Computed values

* Na2Ni3(PO4)2(OH)2 (C2/m): r2SCAN+U and HSE06 static permittivity 11.9
* HgCd3S4 (Pmn21): r2SCAN with spin–orbit coupling undoped conductivity over relaxation time (a, 900 K) 0.0049 ×10¹⁸ per Ω m s, undoped conductivity over relaxation time (b, 900 K) 0.0048 ×10¹⁸ per Ω m s, undoped conductivity over relaxation time (c, 900 K) 0.0052 ×10¹⁸ per Ω m s
* NaBr (P6_3/mmc): diffusion Monte Carlo on cohesion (with LDA's fixed nodes) cohesive energy by diffusion Monte Carlo 3.06 eV per atom [experiment: NaBr (NaCl structure, Fm-3m): cohesive energy 3.04 eV per atom]
* YHgPb (P6_3mc): MACE-MPA-0 (machine-learned potential) (remark: doubtful: it relaxed to a cell whose proportions differ from the given one's by over 8%) energy of formation -0.29 eV per atom
* LaNiAs (P6_3/mmc): r²SCAN volume 20.5 Å³ per atom
* Nb2MnCo9 (P4/mmm): r²SCAN states at the Fermi level per eV per atom of its element (Nb 4d) 0.25, states at the Fermi level per eV per atom of its element (Mn 3d) 0.60, states at the Fermi level per eV per atom of its element (Co 3d) 0.72
* Pd2O3 (C2/m): HSE06 sizes of the largest moments within atomic spheres (Pd) 0.51 μB, sizes of the largest moments within atomic spheres (O) 0.12 μB
* Cs2TlAlF6 (Fm-3m): r²SCAN bulk modulus 43 GPa
* ZrWSi (Pnma): r²SCAN interband ε2 (0.5 eV) 69, interband ε2 (0.75 eV) 42, interband ε2 (1 eV) 31, interband ε2 (1.25 eV) 28, interband ε2 (1.5 eV) 22, interband ε2 (2 eV) 21
* Rb2Sb2SSe3 (P1): MACE-MPA-0 (machine-learned potential) energy of formation -0.72 eV per atom
* Sr3SnBr8 (C222): HSE06 calculated least direct gap 4.39 eV, calculated band gap with spin-orbit coupling 4.11 eV, calculated least direct gap with spin-orbit coupling 4.27 eV
* HgAu2GeTe2Se2 (C2): HSE06 calculated least direct gap 1.70 eV